DFT results

We ran r²SCAN+rVV10 on GeV2Se5 in Pm, #6 and found that its unit cell volume (64 atoms) is 1434 Å³.
We ran Stillinger-Weber (force field) on HgCd3SeTe3 in P3m1, #156 and found that its unit cell volume is 258.1 Å³ and its number of formula units Z is 1.
When Ga5N2P2As in R3m, #160 is calculated with HSE06 hybrid DFT, the unit cell volume (hexagonal axes) is 511.8 Å³ and the number of formula units Z is 3.
When PbO in Pmn2_1, #31 is calculated with rev-vdW-DF2, the unit cell volume is 76.24 Å³, the number of formula units Z is 2 and the volume per atom is 19.06 Å³.
We ran MS-B86bl on In3Al3As5Sb in P3m1, #156 and found that its unit cell volume (Z = 1) is 324.8 Å³.
When SrCaAs2 in P-6m2, #187 is calculated with BEEF-vdW, the unit cell volume is 118.6 Å³ and the number of atoms in the cell is 4.
When Hf2OsPdP2 in P-4m2, #115 is calculated with TPSS, the unit cell volume (6 atoms) is 107.5 Å³.
We ran GGA-PBEsol on Ta5Sb4 in I4/m and found that its unit cell volume is 368.8 Å³, its number of atoms in the cell is 18 and its volume per atom is 20.49 Å³.